According to r2SCAN meta-GGA, the rhombohedral Ni2LaSi(10-14) surface (R-3m) (Ni-terminated, with LaSi beneath) has a vacuum work function of 3.25 eV. According to r2SCAN+D4, the tetragonal YSbSe(001) surface (P4/nmm) has a vacuum work function of 5.13 eV. According to r2SCAN meta-GGA, the tetragonal Al3AuFe2(001) surface (P4/mmm) (Al-terminated, with Fe beneath) has a vacuum work function of 3.28 eV. At the r2SCAN meta-GGA level, the cubic Co4YCa(110) surface (F-43m) shows a vacuum work function of 3.25 eV. At the r2SCAN meta-GGA level, the monoclinic IrLa4O7(30-2) surface (C2/m) (terminated by 2 O (out of La2IrO7), with La, La2IrO5 (out of La2IrO7) and La beneath) shows a vacuum work function of 3.12 eV. At the optB88-vdW level, the (010) surface of Pd3Au4 (Immm) (9.8 Å film) shows a vacuum work function of 5.54 eV. At the r2SCAN meta-GGA level, the orthorhombic Pt3Fe2(100) surface (Fdd2) shows a vacuum work function of 5.08 eV. According to r2SCAN meta-GGA, the rhombohedral CuPd3Ca2(0001) surface (R-3m) has a vacuum work function of 2.81 eV. In the lab, V (bcc, Im-3m) shows a work function of 4.11 eV (photoelectric). According to r2SCAN meta-GGA, a (110)-oriented surface of orthorhombic V (vanadium metal) (Pmma) (terminated by a half-occupied layer of V, with V beneath) has a vacuum work function of 4.16 eV. According to r2SCAN meta-GGA, the (110) surface of BaIn (Cmcm) (ending in Ba over In, Ba and In) has a vacuum work function of 2.39 eV. At the r2SCAN meta-GGA level, the tetragonal Ru2MnV4Ti(110) surface (P4/mmm) shows a vacuum work function of 4.54 eV. At the r2SCAN meta-GGA level, the cubic Zn3Mo(111) surface (Pm-3m) shows a vacuum work function of 4.56 eV. According to r2SCAN meta-GGA, the tetragonal AuRh2La2(100) surface (P4/mbm) (3.7 Å thick film) has a vacuum work function of 2.69 eV. According to r2SCAN meta-GGA, the B2 RhMn(211) surface has a vacuum work function of 4.26 eV. At the r2SCAN meta-GGA level, the tetragonal Cu6TlS4(102) surface (I4/mmm) (S-terminated, with S and 4 Cu beneath) shows a vacuum work function of 5.33 eV. At the r2SCAN meta-GGA level, the hollandite-type V4KO8(110) surface shows a vacuum work function of 3.30 eV. At the RPBE level, the (102) surface of ZrCu6Si2 (P4/mmm) shows a vacuum work function of 4.16 eV.